Calculated properties

Task: estimate the r²SCAN shifted to the HSE06 gap result for BrLu3O4 in Cmcm.
Answer: E_onset (direct absorption, α = 1/μm) 5.96 eV, theoretical excess of the optical onset over the energy gap 0.24 eV, E_onset (direct absorption, α = 10/μm) 6.60 eV, α_direct at λ = 589 nm 0.00 per μm and theoretical maximum power conversion efficiency of a 0.5 μm thick solar cell from direct absorption 0.0 %

Q: What does r²SCAN+U shifted to the HSE06 gap give for CuCoP2O7 in P1?
A: The E_onset (direct absorption, α = 1/μm) is 3.17 eV, the theoretical excess of the optical onset over the energy gap is 0.03 eV, the E_onset (direct absorption, α = 10/μm) is 3.71 eV, the α_direct at λ = 589 nm is 0.00 per μm and the theoretical maximum power conversion efficiency of a 0.5 μm thick solar cell from direct absorption is 3.0 %.

Q: What does r²SCAN shifted to the HSE06 gap give for CuLi3O2 in Ibam?
A: The E_onset (direct absorption, α = 1/μm) is 3.42 eV, the theoretical excess of the optical onset over the energy gap is 0.28 eV, the E_onset (direct absorption, α = 10/μm) is 4.58 eV, the α_direct at λ = 589 nm is 0.00 per μm and the theoretical maximum power conversion efficiency of a 0.5 μm thick solar cell from direct absorption is 1.7 %.

Task: estimate the r²SCAN shifted to the HSE06 gap result for F2O4SeSr2 in C2/c.
Answer: E_onset (direct absorption, α = 1/μm) 6.84 eV, theoretical excess of the optical onset over the energy gap 0.68 eV, E_onset (direct absorption, α = 10/μm) 7.31 eV, α_direct at λ = 589 nm 0.00 per μm and theoretical maximum power conversion efficiency of a 0.5 μm thick solar cell from direct absorption 0.0 %

Q: What does r²SCAN shifted to the HSE06 gap give for SrScO(AsO4) in C2/c?
A: The E_onset (direct absorption, α = 1/μm) is 5.10 eV, the theoretical excess of the optical onset over the energy gap is 0.34 eV, the E_onset (direct absorption, α = 10/μm) is 6.43 eV, the α_direct at λ = 589 nm is 0.00 per μm and the theoretical maximum power conversion efficiency of a 0.5 μm thick solar cell from direct absorption is 0.0 %.

Q: What does r²SCAN shifted to the HSE06 gap+SOC give for O5PbSiZr in C2/c?
A: The E_onset (direct absorption, α = 1/μm) is 4.59 eV, the theoretical excess of the optical onset over the energy gap is 0.28 eV, the E_onset (direct absorption, α = 10/μm) is 4.83 eV, the α_direct at λ = 589 nm is 0.00 per μm and the theoretical maximum power conversion efficiency of a 0.5 μm thick solar cell from direct absorption is 0.0 %.

Task: estimate the r²SCAN shifted to the HSE06 gap result for CsKSb2O4 in C2.
Answer: E_onset (direct absorption, α = 1/μm) 3.45 eV, theoretical excess of the optical onset over the energy gap 0.09 eV, E_onset (direct absorption, α = 10/μm) 4.54 eV, α_direct at λ = 589 nm 0.00 per μm and theoretical maximum power conversion efficiency of a 0.5 μm thick solar cell from direct absorption 1.4 %

Task: estimate the r²SCAN shifted to the HSE06 gap result for Na3Mg2F7 in I4/mmm.
Answer: E_onset (direct absorption, α = 1/μm) 8.40 eV, theoretical excess of the optical onset over the energy gap 0.19 eV, E_onset (direct absorption, α = 10/μm) 9.14 eV, α_direct at λ = 589 nm 0.00 per μm and theoretical maximum power conversion efficiency of a 0.5 μm thick solar cell from direct absorption 0.0 %

Task: estimate the r²SCAN shifted to the HSE06 gap result for GaInS4Zn in I-4.
Answer: E_onset (direct absorption, α = 1/μm) 3.08 eV, theoretical excess of the optical onset over the energy gap 0.02 eV, E_onset (direct absorption, α = 10/μm) 3.95 eV, α_direct at λ = 589 nm 0.00 per μm and theoretical maximum power conversion efficiency of a 0.5 μm thick solar cell from direct absorption 3.7 %

Q: What does r²SCAN+rVV10 shifted to the HSE06 gap give for NaInSn2F8 in P2/m?
A: The E_onset (direct absorption, α = 1/μm) is 4.57 eV, the theoretical excess of the optical onset over the energy gap is 0.62 eV, the E_onset (direct absorption, α = 10/μm) is 4.77 eV, the α_direct at λ = 589 nm is 0.00 per μm and the theoretical maximum power conversion efficiency of a 0.5 μm thick solar cell from direct absorption is 0.0 %.

Q: What does r²SCAN shifted to the HSE06 gap give for CaScSi3O8(OH) in P-1?
A: The E_onset (direct absorption, α = 1/μm) is 7.23 eV, the theoretical excess of the optical onset over the energy gap is 0.04 eV, the E_onset (direct absorption, α = 10/μm) is 7.33 eV, the α_direct at λ = 589 nm is 0.00 per μm and the theoretical maximum power conversion efficiency of a 0.5 μm thick solar cell from direct absorption is 0.0 %.

Task: estimate the r²SCAN+rVV10 shifted to the HSE06 gap result for AgBr3Ra in C2/m.
Answer: E_onset (direct absorption, α = 1/μm) 4.09 eV, theoretical excess of the optical onset over the energy gap 0.23 eV, E_onset (direct absorption, α = 10/μm) 5.29 eV, α_direct at λ = 589 nm 0.00 per μm and theoretical maximum power conversion efficiency of a 0.5 μm thick solar cell from direct absorption 0.1 %

Q: What does r²SCAN+rVV10 shifted to the HSE06 gap give for C20H16Cl2O4S2 in P-1?
A: The E_onset (direct absorption, α = 1/μm) is 4.22 eV, the theoretical excess of the optical onset over the energy gap is 0.08 eV, the E_onset (direct absorption, α = 10/μm) is 4.22 eV, the α_direct at λ = 589 nm is 0.00 per μm and the theoretical maximum power conversion efficiency of a 0.5 μm thick solar cell from direct absorption is 0.0 %.

Q: What does r²SCAN shifted to the HSE06 gap give for NpO4P in P21/c?
A: The E_onset (direct absorption, α = 1/μm) is 3.95 eV, the theoretical excess of the optical onset over the energy gap is 0.02 eV, the E_onset (direct absorption, α = 10/μm) is 6.24 eV, the α_direct at λ = 589 nm is 0.00 per μm and the theoretical maximum power conversion efficiency of a 0.5 μm thick solar cell from direct absorption is 0.0 %.

Task: estimate the r²SCAN+U+rVV10 shifted to the HSE06 gap result for Cl6PuTlV in P-31c.
Answer: E_onset (direct absorption, α = 1/μm) 2.80 eV, theoretical excess of the optical onset over the energy gap 0.05 eV, E_onset (direct absorption, α = 10/μm) 2.95 eV, α_direct at λ = 589 nm 0.00 per μm and theoretical maximum power conversion efficiency of a 0.5 μm thick solar cell from direct absorption 5.1 %

Task: estimate the r²SCAN shifted to the HSE06 gap result for Ba6PtO5 in C2/m.
Answer: E_onset (direct absorption, α = 1/μm) 3.03 eV, theoretical excess of the optical onset over the energy gap 0.07 eV, E_onset (direct absorption, α = 10/μm) 3.24 eV, α_direct at λ = 589 nm 0.00 per μm and theoretical maximum power conversion efficiency of a 0.5 μm thick solar cell from direct absorption 4.1 %

Q: What does r²SCAN+rVV10 shifted to the HSE06 gap give for Br6GaK2Y in R3?
A: The E_onset (direct absorption, α = 1/μm) is 4.13 eV, the theoretical excess of the optical onset over the energy gap is 0.07 eV, the E_onset (direct absorption, α = 10/μm) is 4.29 eV, the α_direct at λ = 589 nm is 0.00 per μm and the theoretical maximum power conversion efficiency of a 0.5 μm thick solar cell from direct absorption is 0.0 %.

Task: estimate the r²SCAN shifted to the HSE06 gap result for NaNpO6Sr2 in P21/c.
Answer: E_onset (direct absorption, α = 1/μm) 3.27 eV, theoretical excess of the optical onset over the energy gap 0.09 eV, E_onset (direct absorption, α = 10/μm) 4.39 eV, α_direct at λ = 589 nm 0.00 per μm and theoretical maximum power conversion efficiency of a 0.5 μm thick solar cell from direct absorption 1.6 %

Q: What does r²SCAN shifted to the HSE06 gap give for BiLaNa2O4 in P2/m?
A: The E_onset (direct absorption, α = 1/μm) is 3.29 eV, the theoretical excess of the optical onset over the energy gap is 0.54 eV, the E_onset (direct absorption, α = 10/μm) is 4.56 eV, the α_direct at λ = 589 nm is 0.00 per μm and the theoretical maximum power conversion efficiency of a 0.5 μm thick solar cell from direct absorption is 1.8 %.

Q: What does r²SCAN shifted to the HSE06 gap give for MgSeO3 in Pnma?
A: The E_onset (direct absorption, α = 1/μm) is 6.40 eV, the theoretical excess of the optical onset over the energy gap is 0.16 eV, the E_onset (direct absorption, α = 10/μm) is 6.49 eV, the α_direct at λ = 589 nm is 0.00 per μm and the theoretical maximum power conversion efficiency of a 0.5 μm thick solar cell from direct absorption is 0.0 %.

Task: estimate the r²SCAN+rVV10 shifted to the HSE06 gap result for Br2ClMgTl in P4/mmm.
Answer: E_onset (direct absorption, α = 1/μm) 4.54 eV, theoretical excess of the optical onset over the energy gap 0.17 eV, E_onset (direct absorption, α = 10/μm) 5.15 eV, α_direct at λ = 589 nm 0.00 per μm and theoretical maximum power conversion efficiency of a 0.5 μm thick solar cell from direct absorption 0.0 %

Q: What does r²SCAN shifted to the HSE06 gap give for S2Si in I212121?
A: The E_onset (direct absorption, α = 1/μm) is 4.08 eV, the theoretical excess of the optical onset over the energy gap is 0.55 eV, the E_onset (direct absorption, α = 10/μm) is 4.44 eV, the α_direct at λ = 589 nm is 0.00 per μm and the theoretical maximum power conversion efficiency of a 0.5 μm thick solar cell from direct absorption is 0.0 %.

Task: estimate the r²SCAN shifted to the HSE06 gap result for B2BaBe2F2O6Zn in P-3.
Answer: E_onset (direct absorption, α = 1/μm) 7.82 eV, theoretical excess of the optical onset over the energy gap 0.56 eV, E_onset (direct absorption, α = 10/μm) 8.40 eV, α_direct at λ = 589 nm 0.00 per μm and theoretical maximum power conversion efficiency of a 0.5 μm thick solar cell from direct absorption 0.0 %

Task: estimate the r²SCAN+U+rVV10 shifted to the HSE06 gap result for MnCl2·H2O in Pnma.
Answer: E_onset (direct absorption, α = 1/μm) 5.67 eV, theoretical excess of the optical onset over the energy gap 0.77 eV, E_onset (direct absorption, α = 10/μm) 6.73 eV, α_direct at λ = 589 nm 0.00 per μm and theoretical maximum power conversion efficiency of a 0.5 μm thick solar cell from direct absorption 0.0 %